orthorhombic BaPd2Ge [Pmmn, orthorhombic] by r²SCAN -> colour CIELAB (L*) 78, colour CIELAB (a*) -2, colour CIELAB (b*) 18, colour CIELAB (C*) 18
La5ScAg4 [P4/mmm] by r²SCAN -> colour CIELAB (L*) 78, colour CIELAB (a*) -4, colour CIELAB (b*) 4, colour CIELAB (C*) 6
tetragonal ScNi2Sb2 [P4/nmm, tetragonal] by r²SCAN -> colour CIELAB (L*) 76, colour CIELAB (a*) -1, colour CIELAB (b*) 6, colour CIELAB (C*) 7
tetragonal Ni2MnAl [P4/mmm, tetragonal] by r²SCAN -> colour CIELAB (L*) 75, colour CIELAB (a*) 3, colour CIELAB (b*) 4, colour CIELAB (C*) 5
cubic Pa3PuO8 [Pm-3m, cubic] by r2SCAN+U -> colour CIELAB (L*) 41, colour CIELAB (a*) 3, colour CIELAB (b*) 2, colour CIELAB (C*) 4
La4SiAsSe2 [P2/m] by r2SCAN+rVV10 -> colour CIELAB (L*) 59, colour CIELAB (a*) 1, colour CIELAB (b*) -6, colour CIELAB (C*) 6
rhombohedral LaAu4Ga2Al [R-3m, rhombohedral] by r²SCAN -> colour CIELAB (L*) 83, colour CIELAB (a*) 0.00, colour CIELAB (b*) 3, colour CIELAB (C*) 3
tetragonal Ba5PdAu4 [P4/mmm, tetragonal] by r²SCAN -> colour CIELAB (L*) 70, colour CIELAB (a*) -4, colour CIELAB (b*) 4, colour CIELAB (C*) 5
SrYIn [I4/mmm] by r²SCAN -> colour CIELAB (L*) 80, colour CIELAB (a*) 0.00, colour CIELAB (b*) 13, colour CIELAB (C*) 13
ErZn2 [Imma] by r²SCAN -> colour CIELAB (L*) 78, colour CIELAB (a*) 1, colour CIELAB (b*) 11, colour CIELAB (C*) 11
orthorhombic Ca2Ga3Ge [Pmm2, orthorhombic] by r²SCAN -> colour CIELAB (L*) 76, colour CIELAB (a*) -9, colour CIELAB (b*) 2, colour CIELAB (C*) 9
GaZr5S8 [C2/m] by r²SCAN -> colour CIELAB (L*) 54, colour CIELAB (a*) 3, colour CIELAB (b*) -8, colour CIELAB (C*) 9
tetragonal ZrPd9Au2 [P4/mmm, tetragonal] by r²SCAN -> colour CIELAB (L*) 80, colour CIELAB (a*) -1, colour CIELAB (b*) 2, colour CIELAB (C*) 2
tetragonal VFePt2 [P4/mmm, tetragonal] by r²SCAN -> colour CIELAB (L*) 83, colour CIELAB (a*) 1, colour CIELAB (b*) 2, colour CIELAB (C*) 2
orthorhombic W2NiRh [Pmm2, orthorhombic] by r²SCAN -> colour CIELAB (L*) 79, colour CIELAB (a*) 1, colour CIELAB (b*) 1, colour CIELAB (C*) 1
tetragonal Sc2PdAl8 [P4/mmm, tetragonal] by r²SCAN -> colour CIELAB (L*) 81, colour CIELAB (a*) -1, colour CIELAB (b*) -3, colour CIELAB (C*) 3